Computed values

Compound; Space group; Case; Method; Remark; Transition level above valence band (+2/+1) [eV]; Transition level below conduction band (+2/+1) [eV]; Transition level above valence band (+1/0) [eV]; Transition level below conduction band (+1/0) [eV]
RbNa2BO3; Pmmn; O vacancy, site 4f at 0.54 0.25 0.66; DFT-HSE06; further charges may be stable; 1.86; 2.99; 2.70; 2.15